ZnBaAsH (P3m1) / r²SCAN / electron DOS effective mass: 0.32 mₑ / effective density of states for electrons at room temperature: 4.6e+18 per cm³ / energy separation between the two lowest conduction bands: 2.14 eV / valence-band hole effective mass: 0.70 mₑ / density of states effective mass of holes: 1.4 mₑ / valence band effective density of states N_v at room temperature: 4e+19 per cm³
Ga₅FeHf (P4/mmm) / r²SCAN / d ln μ/d ln V of the magnetic moment μ: 2.64 / B: 107 GPa
AgAs₂ (Pca2₁) / Boltzmann equation in r²SCAN / off-diagonal share of the lattice thermal conductivity at room temperature from r2SCAN Boltzmann transport: 20.86 % / ratio of maximum to minimum directional lattice thermal conductivity at room temperature from the Boltzmann transport equation with the r2SCAN functional: 1.75 / κ_lat along the lowest-conductivity axis (T = 300 K, BTE, r²SCAN): 0.47 W/mK / r2SCAN Boltzmann-equation mean phonon linewidth relative to frequency at room temperature: 4.19 % / average lattice thermal conductivity at room temperature from the Boltzmann transport equation with r2SCAN: 0.71 W/mK
Ga2AlPAs2 (I-4m2) / r²SCAN / formation energy per atom: -0.53 eV atom⁻¹
Mo₄WFe₅Sr₁₀O₃₀ (P-1) / r²SCAN+U shifted to the HSE06 gap / calculated offset of the absorption onset above the band gap: 0.46 eV / direct absorption onset at α = 10 μm⁻¹: 1.14 eV / direct absorption coefficient at 589 nm: 2.6 per μm / ideal solar cell efficiency for a 0.5 μm thick absorber with direct absorption only: 14.0 %
Cu2GaMnSe4 (I-42m) / AM05 (remark: doubtful: it includes the strain energy of another functional's geometry) / formation energy per atom: -0.34 eV atom⁻¹
ZnLaGeF (P4/nmm) / r²SCAN / bare Drude plasma energy: 1.74 eV / lowest of the three principal unscreened plasma energies: 0.45 eV / lowest plasmon frequency: 13.32 eV / α_s (opaque sample): 58 % / luminous transmittance of a 10 nm thick film: 23 % / hyperbolic spectral bandwidth Δ(ħω): 0.00 eV
Li₂CrVP₂O₁₀H₂ (P-1) / r²SCAN+U / distance to the convex hull: 2 meV atom⁻¹ / density: 3.27 g/cm3
Al₁₂PdSc₄ (Im-3m) / r²SCAN / R at λ = 450 nm: 53 % / R at λ = 550 nm: 60 % / R at λ = 633 nm: 61 % / R at λ = 650 nm: 61 %
PbSr₄O₅ (I4) / r²SCAN / mass-specific isochoric heat capacity at 298 K: 0.354 kJ/(kg K)
ZnAgSr₂N (P2₁/m) / r²SCAN / mean ε2 over 800–2500 nm (interband only, no Drude term): 15
Ba0.631Sr0.369O (Fm-3m), random alloy / HSE / calculated E_g: 3.69 eV
Zr5Ge3 (P63/mcm), at 300 K / r²SCAN / force from third-order IFCs as % of that from second-order IFCs at classical thermal displacements: 13 / percent of heat-carrying phonon scattering due to four-phonon processes: 5 / percentage of κ_lat carried by phonon coherences: 2
Rh₂Mg₂Ge₃ (C2/m) / r²SCAN / magnesium electric field gradient (V_zz): -1.60 ×10²¹ V/m² / asymmetry parameter η of the Mg EFG tensor: 0.64 / magnitude of the Mg quadrupole coupling constant: 7.68 MHz / position of the highest-frequency peak in the magnesium NQR spectrum: 2.16 MHz / rhodium electric field gradient (V_zz): -3.13 ×10²¹ V/m² / asymmetry parameter η of the Rh EFG tensor: 0.36
HfAg₃KS₄ (P-43m) / r²SCAN+rVV10 / potassium electric field gradient (V_zz): 0.00 ×10²¹ V/m² / silver electric field gradient (V_zz): -3.89 ×10²¹ V/m² / asymmetry parameter η of the Ag EFG tensor: 0.00 / hafnium electric field gradient (V_zz): 0.00 ×10²¹ V/m² / sulfur electric field gradient (V_zz): -5.76 ×10²¹ V/m² / asymmetry parameter η of the S EFG tensor: 0.00
L12 AlCu₃ (Pm-3m) / r²SCAN / bare Drude plasma energy: 9.02 eV / LSPR quality factor −ε′/ε″ (λ = 633 nm): 5.2 / α_s (opaque sample): 21 % / luminous transmittance of a 10 nm thick film: 54 % / mean ε2 over 800–2500 nm (interband only, no Drude term): 3.3
ThCr2Si2 (I4/mmm) / r²SCAN / Th 6d orbital occupancy per atom: 2.9 / occupied Th 6d band center relative to the Fermi level: -3.02 eV / Th 5f orbital occupancy per atom: 0.5 / occupied Th 5f band center relative to the Fermi level: -2.00 eV / Cr 3d orbital occupancy per atom: 5.0 / occupied Cr 3d band center relative to the Fermi level: -2.35 eV
Ga₂CoO₄ (Fd-3m) / HSE / maximum atomic magnetic moment μ_max: 2.53 Bohr magnetons / μ_0M_s: 0.00 T / lowest energy among non-FM spin configurations, referenced to FM: -8 meV per magnetic atom
ScY₂ (C2/m) / r²SCAN / Drude plasma energy ħΩ_p: 1.92 eV / r.m.s. Fermi speed: 2.34 ×10⁵ m/s / ρ_0 × λ: 32.3 ×10⁻¹⁶ Ω m² / ω_p,min: 1.24 eV / ω_p,max: 2.53 eV / ρ × λ (best axis): 18.6 ×10⁻¹⁶ Ω m²
C₁₆H₁₅BrCl₃NO₂ (P-1) / r²SCAN+rVV10 shifted to the HSE06 gap / RI at 589 nm (vibration direction 21° from a): 1.68 / refractive index for 589 nm light polarised at an angle of 40° to the b-axis: 1.84 / n (λ = 589 nm, E at 33° to c): 1.94
CaCo5As3 (Cmcm) / r²SCAN / total magnetic moment per atom: 0.00 μB/atom
ZrRb₂As₂ (P4₂/mcm) / r²SCAN+rVV10 / ε(0): 12.7
In₂Mg₃Se₆ (R-3m) / r²SCAN+rVV10 / incompressibility: 40 GPa
Rh₄Hf₃Si₄ (Immm) / r²SCAN / modulus of rigidity: 97.5 GPa / Young's modulus: 253 GPa / Poisson ratio: 0.30 / density: 10.4 g/cm3 / B: 206 GPa / Ranganathan–Ostoja-Starzewski anisotropy index: 0.25